Calculated properties

Formula; Symmetry; System; Functional; Remark; Result
Be3F6Hg; R3m, rhombohedral; gap: G0W0; derived from HSE06, and from the Bethe-Salpeter equation (on r2SCAN's bands, from G0W0's gap), with any spin-orbit correction; -; lowest bright exciton energy (incl. any SOC shift) 4.79 eV
AgLa2Pd; P21/m, monoclinic; -; DFT-r2SCAN; -; average volume per atom 27.3 Å³ per atom
ordered TiPtNiIn0.5Al0.5; P-4m2, tetragonal; +1% [001] uniaxial strain; DFT-HSE06; without LO-TO splitting; maximum zone-center phonon frequency (no LO-TO splitting) 323 1/cm
AlPb3; Pm-3m, cubic; -; DFT-PBEsol; -; "maximum phonon frequency at Γ (simulation cell) 102.6 1/cm; mixing energy relative to Pb and Al in the Fm-3m structure 176.6 meV/atom"
amorphous arsenic-tellurium-selenium (22 at.% As, 17 at.% Te and 61 at.% Se); -; -; r2SCAN+rVV10; "a learned potential made the glass; its conductivities tend to be high"; "Cahill–Pohl κ_min at room temperature 0.24 W/mK; high-T Cahill-Watson-Pohl minimum thermal conductivity 0.25 W/mK; vL 2.10 km/s; transverse sound velocity 1.11 km/s"
Al2Co3Ga2Mn; P4/mmm, tetragonal; (4,4) superlattice; PET-OMat-S (machine-learned potential); -; bulk modulus B0 157 GPa
Ba4Nb0.5Ta1.5O9; P63/m, hexagonal; random-alloy phase; DFT-r2SCAN; -; "alloy formation energy relative to the end members -0.1 meV/atom; solid-solution interaction parameter W -0.006 eV per shared site; calculated density 6.32 g/cm³; excess volume relative to Vegard's law -0.1 %"
Ca2Cu4LaSi4; Immm, orthorhombic; Cu_{Si}^{0} center (3-fold site), vs. pure elements, 33 atoms/cell; DFT-HSE06; doubtful: it includes the strain energy of another functional's geometry; formation energy E_f 1.27 eV
K2TlAs; P21/m; -; r2SCAN+rVV10; -; average volume per atom 34.6 Å³ per atom
Ba7H12I2; P-6, hexagonal; -; r2SCAN shifted to the HSE06 gap; -; "photon energy at which the direct absorption coefficient reaches 1 μm⁻¹ 4.27 eV; computed absorption onset energy minus bandgap 0.18 eV; photon energy at which the direct absorption coefficient reaches 10 μm⁻¹ 4.63 eV; direct optical absorption coefficient α at λ = 589 nm 0.00 per μm; theoretical maximum power conversion efficiency of a 0.5 μm thick solar cell from direct absorption 0.0 %"
Sr2Zr7O16; R-3; interstitial Zr; r2SCAN with HSE06 band edges; further charges may be stable; "number of unpaired electrons (q = +4) 0.00; number of unpaired electrons (q = +3) 1; number of unpaired electrons (q = +2) 0.00; number of unpaired electrons (q = +1) 1"
Cs2Ce2PaS6; C2/m; -; DFT-HSE06; -; computed min. direct gap 1.97 eV